Computed values

NaSnAs (space group P3m1) / r2SCAN / enthalpy of formation: -0.41 eV per atom
Ni3Pt4Cu (space group P4/mmm) / r²SCAN+rVV10 / enthalpy of formation: -0.14 eV per atom
ZrTaBe4 (space group P6/mmm) / r2SCAN / enthalpy of formation: -0.23 eV per atom
Mg1.762Ni0.238Si (space group Fm-3m), randomly mixed alloy / r2SCAN (remark: The cell didn't keep the structure that is given, since its atoms moved up to 1.0 Å from their sites, so its values are those of a distorted form) / enthalpy of formation: -0.12 eV per atom